Computed values

silicon(IV) chloride (space group I-43m), 1.5 GPa | QSGW | computed direct band gap: 10.37 eV
Ca$_2$ScAsS$_2$ (space group I4/mmm) | r²SCAN | theoretical density: 3.30 g/cm^3 | energy of cohesion: 4.93 eV/atom
Ge8Te7Se (space group R3m) | r2SCAN with spin–orbit coupling (remark: The undoped crystal's own electrons and holes change the coefficient by 10 μV/K or more up to 10¹⁸ per cm³ at 600 K and up to 10¹⁹ at 900 K, and the second set's often at heavier doping and lower temperature too. Those values hang on the gap, and on giving electrons and holes the same relaxation time. r2SCAN usually makes a gap too narrow. HSE06 gives these bands a gap of 0.52 eV) | Seebeck tensor component S$_{aa}$ at 300 K without doping: 422 uV/K | Seebeck tensor component S$_{aa}$ at 600 K without doping: 276 uV/K | Seebeck tensor component S$_{aa}$ at 900 K without doping: 182 uV/K | thermoelectric power of the undoped crystal parallel to the c axis at 300 K: -286 uV/K | thermoelectric power of the undoped crystal parallel to the c axis at 600 K: -112 uV/K | thermoelectric power of the undoped crystal parallel to the c axis at 900 K: -56 uV/K
BaV$_6$O$_{11}$ (barium vanadium oxide) (space group Cmcm), Ba 3d core-level photoemission, reference: barium, in space group 229 | r²SCAN | E$_B$ referred to the Fermi level: 779.43 eV | shift in binding energy: -1.07 eV | initial-state shift: -2.45 eV | core-hole screening contribution to the binding energy shift: 1.38 eV
Na$_3$Li$_3$TePo$_2$ (space group Imm2) | r²SCAN (remark: without LO-TO splitting) | maximum zone-center phonon frequency (no LO-TO splitting): 261 cm^-1
Mn9Fe (space group C2/m) | r²SCAN | bulk modulus: 78 GPa
Fe$_3$Pt$_2$ intermetallic (space group Fdd2) | r²SCAN | μ_Pt: 0.43 μ_B
Cu6InP3 (space group Pmm2) | r2SCAN+rVV10 | formation energy: -0.1 eV/atom
TiFe2 on Ge(001) | r2SCAN with HSE06 band edges (remark: this method failed its lab check) | n-type Schottky barrier: 0.42 eV | p-type Schottky barrier: 0.23 eV
Y$_3$SnCN (space group P-3m1) | r²SCAN | total magnetic moment per atom: 0.0 μB per atom
K2HfTaO6 (space group P4/mmm) | MS-PBEl | average volume per atom: 14 Å³/atom
palmierite-type barium orthovanadate, vanadium-site Lu, 1 out of 4 | r²SCAN | substitutional energy: 4.9 eV
NaCa$_3$RuO$_6$ (sodium calcium ruthenium oxide) (space group R-3c) | r²SCAN | maximum phonon wavenumber: 684 cm^-1 | DOS-weighted average phonon frequency ω$_{av}$: 322 cm^-1 | Debye temperature from the first moment of the phonon density of states: 617 K | maximum phonon gap width Δω$_{max}$: 43 cm^-1 | ZPVE: 59.8 meV atom⁻¹ | gravimetric heat capacity at constant volume (298 K): 0.649 kJ/(kg K)
alpha-CdSO4 (space group Pmn21) | r²SCAN | bulk modulus: 69 GPa
Hf$_2$Mn$_4$InGa$_2$C$_3$ (space group Cmcm) | r²SCAN | bulk modulus: 107 GPa
Ba$_3$TiTa$_4$O$_{15}$ (barium titanium tantalum oxide) (space group Pc) | r2SCAN with spin–orbit coupling | spin splitting of the valence band: 0.00 meV | conduction-band spin splitting Δ$_c$: 18 meV | k-linear conduction-band spin-splitting coefficient: 0.25 eV Å
Cr(110) on GaN(10−10) (wurtzite structure) | r2SCAN+rVV10 with HSE06 band edges | n-type Schottky barrier: 1.20 eV [experimental value: Cr on GaN: Schottky barrier for electrons 0.53 eV (n-type, chemically cleaned, air-exposed, I-V)]
InGaTe$_2$ (indium gallium telluride) (space group R3m) | HSE06+D3 | average volume per atom: 31 Å³/atom
Lu$_6$FeSb$_2$ (lutetium iron antimonide) (space group P-62m) | r²SCAN | lutetium 5d density of states at the Fermi energy per eV per lutetium atom: 0.66 | lutetium 4f density of states at the Fermi energy per eV per lutetium atom: 0.002 | iron 3d density of states at the Fermi energy per eV per iron atom: 0.27 | antimony 5s density of states at the Fermi energy per eV per antimony atom: 0.011 | antimony 5p density of states at the Fermi energy per eV per antimony atom: 0.10
Fe$_3$Sn$_2$ intermetallic (space group R-3m) | GGA-PBEsol | average volume per atom: 15 Å³/atom
scandium oxyiodide, I-site Br (2-fold site) in a sheet, 25% Br doping | HSE | unit-cell parameter a: 3.845 Å | lattice parameter b: 7.161 Å | thickness excluding van der Waals radii: 6.200 Å | doped-site bond distance d$_{avg}$, averaged over the 2 nearest neighbours: 2.687 Å | areal strain based on area per atom: -1.003 %
Ga$_2$Te$_2$S (space group Imm2) | r2SCAN+rVV10 | B/G: 1.51 | P-wave velocity V$_P$: 3.39 km/s | shear-wave speed c$_s$: 2.01 km/s | average acoustic velocity: 2.23 km/s | characteristic Debye temperature Θ: 218 K | κ$_L$,min: 0.44 W m-1 K-1
Ag$_2$CuAlF$_6$ (silver copper aluminum fluoride) (space group C2/m) | r²SCAN | distance to the convex hull: 95 meV atom⁻¹ | energy of cohesion: 4.11 eV/atom | theoretical density: 5.33 g/cm^3
Tl3BiO3 (space group P21/m) | HSE | computed band gap: 1.6 eV